Compound  Space group  Functional  Result
La6GaAl  I4/mmm  r2SCAN meta-GGA  cell volume V 528.6 Å³; number of atoms in the cell 16
AgScBr₄  P2/m  DFT-LDA  conventional cell volume 157.2 Å³; number of atoms in the cell 6; volume per atom 26.20 Å³